Calculated properties

When La2Zn5Sn3 [P-4m2] is calculated with r²SCAN+SOC, the volume of the unit cell (Z = 1) is 227.9 Å³. When In4Se3 [Pnnm] is calculated with vdW-DF2, the volume of the unit cell (28 atoms) is 926.5 Å³. We ran r2SCAN on ordered Al0.25In0.75 [I4/mmm] and found that its volume of the unit cell is 190.2 Å³ and its number of atoms in the cell is 8. When Co3Ti2Zn [P-3m1] is calculated with PBEsol, the volume of the unit cell (Z = 2) is 144.1 Å³. We ran r2SCAN on Y6SbP4 [Cmcm] and found that its volume of the unit cell is 1096 Å³, its number of atoms in the cell is 44 and its volume per atom is 24.90 Å³. When InN is calculated with PET-OMAD-S (machine-learned potential), the volume of the unit cell (4 atoms) is 62.12 Å³. We ran BLYP on MgHfIrIn [F-43m] and found that its volume of the unit cell is 308.5 Å³ and its number of formula units Z is 4. We ran HSE06+D3 on C2F4S2 [Pbca] and found that its volume of the unit cell is 510.4 Å³ and its number of formula units Z is 4. When AuCV2 [R-3m] is calculated with PET-OMat-S (machine-learned potential), the volume of the unit cell (hexagonal axes, 12 atoms) is 151.2 Å³. We ran PBEsol on Hg2S3Te2Zn3 [R3m] and found that its volume of the unit cell (hexagonal axes) is 746.9 Å³, its number of atoms in the cell is 30 and its volume per atom is 24.90 Å³. When N2OSi2 [Cmc2_1] is calculated with PBEsol, the volume of the unit cell (20 atoms) is 239.5 Å³. We ran PET-OMAD-S (machine-learned potential) on CaLa3 [P-6m2] and found that its volume of the unit cell is 144.2 Å³, its number of formula units Z is 1 and its volume per atom is 36.05 Å³. When Cu2ScSi2 [I4/mmm] is calculated with PBEsol, the volume of the unit cell is 142.5 Å³ and the number of formula units Z is 2. When As2Ba8Cr4Hf5O20Sc2V2 [P4/mmm] is calculated with PBEsol, the volume of the unit cell is 647.1 Å³ and the number of formula units Z is 1. When Zr3InN [Pmmm] is calculated with SCAN, the volume of the unit cell is 93.00 Å³ and the number of formula units Z is 1. We ran LDA on ordered AgBr0.5I0.5 [P4/mmm] and found that its volume of the unit cell (4 atoms) is 95.47 Å³ and its volume per atom is 23.87 Å³. When nevskite (BiSe) is calculated with PBE+D3(BJ), the volume of the unit cell (12 atoms) is 348.3 Å³. We ran r2SCAN on Ga2AlAsSb2 [Imm2] and found that its volume of the unit cell (Z = 2) is 322.2 Å³. We ran revPBE on cubic vacancy-ordered double perovskite I6Rb2Sn and found that its volume of the unit cell (36 atoms) is 1887 Å³. When MoNi3Pt3 [P6_3/m] is calculated with SevenNet-l3i5 (machine-learned potential), the volume of the unit cell is 191.3 Å³ and the number of formula units Z is 2. When Au3Cu [Pm-3m] is calculated with r2SCAN, the volume of the unit cell (Z = 1) is 64.53 Å³ and the volume per atom is 16.13 Å³. When As2Pt3Zn3 [Pmm2] is calculated with MACE-MPA-0 (machine-learned potential), the volume of the unit cell (Z = 1) is 127.7 Å³. When C2GaPb2Ti4 [P6_3/mmc] is calculated with r2SCAN, the volume of the unit cell (Z = 2) is 308.0 Å³ and the volume per atom is 17.11 Å³. We ran r²SCAN+U on Co2La2O5 [Ima2] and found that its volume of the unit cell is 493.9 Å³ and its number of atoms in the cell is 36. When Ag3Al2Na [P6/mmm] is calculated with r2SCAN, the volume of the unit cell (Z = 1) is 116.9 Å³. When La2STeH2 [P-3m1] is calculated with PET-OMat-S (machine-learned potential), the volume of the unit cell is 122.1 Å³ and the number of formula units Z is 1. When Fe2MnSi [P4/mmm] is calculated with r2SCAN, the volume of the unit cell is 46.56 Å³ and the number of formula units Z is 1. We ran revTPSS on MoO7SeZn2 [P2_1] and found that its volume of the unit cell (22 atoms) is 310.6 Å³. When Al2Co3Ru [Cm] is calculated with PET-OMat-S (machine-learned potential), the volume of the unit cell is 146.0 Å³ and the number of formula units Z is 2. When H2K2S3Sn [P1] is calculated with r²SCAN+rVV10, the volume of the unit cell (Z = 1) is 189.0 Å³ and the volume per atom is 23.63 Å³. When ZrSiC2 [P-4m2] is calculated with PET-MAD-S 1.6 (machine-learned potential), the volume of the unit cell (4 atoms) is 52.78 Å³ and the volume per atom is 13.19 Å³. When Bi3Cl2IS [C2/m] is calculated with r²SCAN+rVV10, the volume of the unit cell is 918.1 Å³, the number of atoms in the cell is 28 and the volume per atom is 32.79 Å³.